Calculated properties

formula	space group	functional	remark	magnetic moment per formula unit [μB]
CoIr3	I4/mmm	r2SCAN	-	2.66
Mg2InAsI4	P3m1, No. 156	optB86b-vdW	-	0.00
Ru7Co	P-6m2, No. 187	r2SCAN	other calculations of this phase find no net moment	1.68
W2Cr2P3N	P3m1, No. 156	PBE	another spin order may be lower	2.06
UCoP2	P4/nmm, No. 129	BEEF-vdW	-	2.07
MnAu2	I4/mmm, No. 139	optB86b-vdW	-	3.99
CsKSe3	Cmc2_1, No. 36	r²SCAN+rVV10	-	0.00
MnNiSeTe	P3m1, No. 156	PBEsol	another spin order may be lower	3.21
CoNiMn2	P4/mmm, No. 123	HSE06	-	9.40
Sr3FeTiO7	Aea2, No. 41	r²SCAN+U	the magnetic order is undecided	4.00
Ca2YAu3	Cmcm, No. 63	r²SCAN+rVV10	-	0.00
Hf4Co3Cu	Pmm2, No. 25	r2SCAN	-	0.00
KCuCrN2	P-4m2, No. 115	LAK	another spin order may be lower	2.0
AgPtO(AsO4)	C2/c, No. 15	r²SCANh	-	0.00
Fe3Co2Si3	I-42d	r2SCAN	-	6.04
SrMn2As2	I4/mmm, No. 139	r2SCAN	-	0.00
Fe4SiSb	P4/mmm, No. 123	r2SCAN	-	0.00
orthorhombic iron ditelluride	-	optB88-vdW	-	0.00
Ge2WCrTe6	R3, No. 146	vdW-DF-cx	another spin order may be lower	2.55
LaMg6Sn2	P-3m1	r2SCAN	-	0.00
KUVO6	P2_1/c, No. 14	r²SCAN+rVV10	-	0.00
MnRu4Ga3	I4/mmm, No. 139	r2SCAN	-	0.00
BF3	P63/m	rev-vdW-DF2	-	0.00
beta-tungsten monoboride	-	r2SCAN	-	0.00
MnIn	P4/mmm	r2SCAN	-	0.00
Na2In2GeS6	Cc	HSE06+D3	-	0.00
Rb2LiCu3F12	R-3m, No. 166	r2SCAN	-	0.00
ZnSn7O8	R3, No. 146	r²SCAN+rVV10	-	0.00
SrCaMn2O5	Pmmm, No. 47	PBEsol	another spin order may be lower	6.85
Pt2Ni	I4_1/amd, No. 141	PBEsol	-	1.19
BaAuF	P21/m	PBE	-	0.00
MnVO4	C2/m, No. 12	r²SCAN+U+rVV10	-	0.00